Calculations on ZrMoGa (space group Imma) with DFT-r2SCAN yield a reflectance (450 nm) of 57 %, a reflectance (550 nm) of 57 %, a reflectance (633 nm) of 60 % and a reflectance (650 nm) of 60 %.

With r2SCAN+U, we obtain for Rb3UI2Br6 (space group No. 12) an energy above hull of 100 meV/atom and a density of 3.83 g/cm³.

Calculations on SrPtGe2 (space group R-3m) with DFT-r2SCAN yield a unscreened plasma energy of free electrons of 4.61 eV, a least unscreened plasma energy over polarisations of 3.47 eV, a lowest plasmon of 14.06 eV, a plasmonic quality −ε1/ε2 at 633 nm of 0.09, a sunlight absorbed by an opaque piece of 50 % and a daylight through a 10 nm film of 39 %.

With DFT-r2SCAN, we obtain for Ca2PdSi (space group No. 38) a states at the Fermi level of 0.54 per eV per atom.

Calculations on GeVO4 (space group Cmmm) (at 600 K) with r2SCAN+U yield a cubic forces at classical thermal displacements percent of harmonic of 17, a four phonon percent of heat carrying phonons scattering of 8 and a tunnelling percent of conductivity of 5.

With DFT-PBEsol, we obtain for KMnS2 (space group No. 119) (remark: not the ground state) a lowest optical phonon at the zone centre (negative if imaginary) of 107.3 cm⁻¹.

Calculations on La3Mg5 (space group Cmmm) with DFT-r2SCAN yield an electrons per atom (filled shells, La 5d) of 3.0, a band centre from the Fermi level (filled shells, La 5d) of -1.11 eV, an electrons per atom (filled shells, La 4f) of 0.1 and a band centre from the Fermi level (filled shells, La 4f) of -0.64 eV.

With rev-vdW-DF2, we obtain for FeSi2 (space group P4/mmm) (-2.4% biaxial strain in the (001) plane, other dimensions held) (remark: without LO-TO splitting) a highest zone-center phonon of 563 cm⁻¹.

With DFT-r2SCAN, we obtain for Ti2FeCoSb2 (space group No. 115) (remark: metallic, and in good metals electrons carry most of the heat) a bulk over shear modulus of 1.74, a longitudinal sound speed of 5.60 km/s, a transverse sound speed of 3.19 km/s, a mean sound speed of 3.55 km/s, a Debye temperature of 409 K and a minimum lattice thermal conductivity of 1.0 W/(m K).

With r2SCAN+rVV10, we obtain for La5C2I9 (space group No. 2) a volume of 35.6 Å³ per atom.

Calculations on Ag3Al (001) (space group No. 15) (film thickness 11.7 Å) with EAM (force field) yield a surface energy of 0.94 J/m².

Calculations on TaNi5Pt6 (space group No. 65) with r2SCAN + SOC yield a magnetic anisotropy constant of 1.73 MJ/m³, a magnetic anisotropy energy of 0.35 meV per magnetic atom, a magnetic anisotropy field of 13 T, a magnetic hardness parameter of 4.56, a bound on the energy product of 21 kJ/m³ and a spin magnetisation of 0.32 T.